Computed values

HSEsol run on In₄NSb₂As (space group Pm, No. 6) finished: cell volume = 211.7 Å³, number of formula units Z = 1
PBE run on Sc3CuS3Te2 (space group P-62m) finished: cell volume = 298.2 Å³, number of formula units Z = 1
PET-OMat-S (machine-learned potential) run on TaNbN₂ (space group Imm2, No. 44) finished: cell volume = 88.26 Å³, number of formula units Z = 2
MACE-MPA-0 (machine-learned potential) run on Ta₂WMoSi₈ (space group Cmm2, No. 35) finished: cell volume = 335.1 Å³, number of formula units Z = 2
PBE run on Sn₃N₄ (space group P31c, No. 159) finished: cell volume (Z = 4) = 487.4 Å³
r2SCAN run on Sr₂NiGe₃ (space group Fmmm, No. 69) finished: cell volume = 1131 Å³, number of atoms in the cell = 48
PBE+D3(BJ) run on Ga₄GeTe₈ (space group C2/m, No. 12) finished: cell volume (Z = 2) = 868.5 Å³
PBEsol run on cubic perovskite CsGeBr₃ (remark: doubtful) finished: cell volume = 163.1 Å³, number of atoms in the cell = 5